DFT results

infinite-layer GdNiO₂ was studied in HISS, where its elastic constant C13 equals 49.74 GPa, its elastic constant C33 equals 310.0 GPa, its elastic constant C44 equals 32.00 GPa, its largest on-site spin moment equals 6.962 Bohr magnetons, its Poisson's ratio ν_H in the Hill approximation equals 0.318 and its aggregate compressional wave velocity V_P equals 5.589 km/s.
Within GGA-PBEsol, NiMo3Se8 [R-3] is found to have an elastic constant C13 of 76.00 GPa, an elastic constant C33 of 188.9 GPa, an elastic constant C44 of 67.31 GPa, a largest on-site spin moment of 1.082 Bohr magnetons, a Poisson's ratio ν_H in the Hill approximation of 0.294 and an aggregate compressional wave velocity V_P of 5.065 km/s.
Within r2SCAN meta-GGA, tetragonal intermetallic PtCu₂Al [I4̄m2] is found to have an elastic constant C13 of 170.6 GPa, an elastic constant C33 of 225.1 GPa, an elastic constant C44 of 81.09 GPa, a Poisson's ratio ν_H in the Hill approximation of 0.363, an aggregate compressional wave velocity V_P of 4.805 km/s and a transverse wave speed c_T in a polycrystalline solid of 2.229 km/s.
Mg2Zn3Se4Te [R3m] was studied in GGA-PBEsol, where its elastic constant C13 equals 33.43 GPa, its elastic constant C33 equals 98.63 GPa, its elastic constant C44 equals 11.95 GPa, its Poisson's ratio ν_H in the Hill approximation equals 0.346, its aggregate compressional wave velocity V_P equals 4.104 km/s and its transverse wave speed c_T in a polycrystalline solid equals 1.994 km/s.
Within GGA-PBEsol, PbB2HfS6 [R-3] is found to have an elastic constant C13 of 45.51 GPa, an elastic constant C33 of 54.94 GPa, an elastic constant C44 of 21.16 GPa, a Poisson's ratio ν_H in the Hill approximation of 0.331, an aggregate compressional wave velocity V_P of 4.364 km/s and a transverse wave speed c_T in a polycrystalline solid of 2.195 km/s.
SiGe [I-4] was studied in GGA-PBEsol, where its elastic constant C13 equals 53.83 GPa, its elastic constant C33 equals 137.6 GPa, its elastic constant C44 equals 67.75 GPa, its Poisson's ratio ν_H in the Hill approximation equals 0.222, its Vickers hardness (empirical model) equals 8.434 GPa and its aggregate compressional wave velocity V_P equals 6.329 km/s.
Within GGA-PBEsol, tetragonal LaNaOS [P4/nmm] is found to have an elastic constant C13 of 37.26 GPa, an elastic constant C33 of 92.73 GPa, an elastic constant C44 of 22.47 GPa, a Poisson's ratio ν_H in the Hill approximation of 0.283, an aggregate compressional wave velocity V_P of 4.819 km/s and a transverse wave speed c_T in a polycrystalline solid of 2.649 km/s.
Within GGA-PBEsol, Ga2Al3As4P [R3m] is found to have an elastic constant C13 of 37.38 GPa, an elastic constant C33 of 146.4 GPa, an elastic constant C44 of 37.29 GPa, a Poisson's ratio ν_H in the Hill approximation of 0.260, a Vickers hardness (empirical model) of 6.388 GPa and an aggregate compressional wave velocity V_P of 5.631 km/s.